Simulation summary

crystal & symmetry & case & method & result \\
\hline
Cu$_{7}$MnFe$_{10}$O$_{24}$ & C2/m & (010) slab & DFT (r2SCAN) & surface energy 1.4 J/m2 \\
K2IrBr4F2 & C2/m & - & r2SCAN+rVV10 & energy above hull 26 meV/atom; cohesive energy 3.42 eV/atom; density 4.54 g/cm³; formation energy with spin-orbit coupling -1.531 eV/atom \\
HfZr$_{2}$Ni & Cmcm & - & r2SCAN, with independent particles & film's extinction coefficient k at 365 nm 2.81; film's refractive index n at 365 nm 2.22 \\
YHg3 & P63/mmc & - & PBEsol with spin–orbit coupling & resistivity rise at 300 K 0.34 % per K; resistivity at 77 K 7.5 μΩ cm; resistivity of 8nm wire along best of three axes at 300 K 47 μΩ cm; current weighted mean free path at 300 K 4.7 nm; Drude lifetime at 300 K 6.4 fs; electronic thermal conductivity by Wiedemann Franz at 300 K 22 W/(m K) \\
FeCoAlGe & F-43m & - & DFT (r2SCAN) & states at the Fermi level 0.19 per eV per atom \\
Pd$_{2}$CuP & Pnma & - & DFT (r2SCAN) & reflectance (450 nm) 46 %; reflectance (550 nm) 47 %; reflectance (633 nm) 52 %; reflectance (650 nm) 53 % \\
I4/mmm In(101) on P63/mmc Ho(10-10) & - & - & r2SCAN+rVV10 & work of separation 2.24 J/m²; shortest distance across 3.11 Å; contact potential 0.382 eV \\
LaCuSi$_{3}$ & Cmmm & - & DFT (r2SCAN) & mean Bader basin volume (La) 20.9 Å³; mean Bader basin volume (Cu) 14.3 Å³; mean Bader basin volume (Si) 19.1 Å³ \\
Ti$_{4}$RhN$_{2}$ & Cmcm & - & DFT (r2SCAN) & states at the Fermi level 0.41 per eV per atom \\
YTi$_{0.875}$V$_{0.125}$O$_{3}$ & Pnma & random mixed crystal & r2SCAN+U & formation energy -3.6 eV/atom \\
YPd$_{2}$AlGa$_{2}$ & P-3m1 & on the lattice of YPd2ZnGa2 & DFT (r2SCAN) & resistivity at 300 K 32 μΩ cm \\
Cs$_{3}$RbAg$_{2}$F$_{9}$ & P-3m1 & - & r2SCAN shifted to the HSE06 gap & refractive index at 589 nm (across c) 1.41; refractive index at 589 nm (along c) 3.64 \\